DFT (r2SCAN) gives orthorhombic AlSc₂Te (#63) a net moment per formula unit of 0.00 μB.
DFT (LDA) predicts that tetragonal C₂PtU₂ (#139) has a net magnetic moment of 2.13 μB per formula unit.
hybrid DFT (HSE06) gives fluorite AmO₂ a magnetic moment of 5.00 μB/formula unit.
r2SCAN+rVV10 gives AgVP2S6 (P2/c) a magnetic moment of 0.00 μB per formula unit.
DFT (LDA) predicts that tetragonal BFe₂ (#140) (remark: doubtful) has a magnetic moment of 2.17 μB per formula unit.
DFT (r2SCAN) gives Cu2Zn3O5 (Imm2) (remark: another spin order may be lower) a total spin moment of 1.99 μB/formula unit.
DFT (LDA) gives CrCu2ZnN (P4/mmm) (remark: another spin order may be lower) a magnetic moment of 0.91 μB/formula unit.
DFT (r2SCAN) predicts that Bi3TiF13 (P63/mcm) has a net magnetic moment of 0.00 μB/formula unit.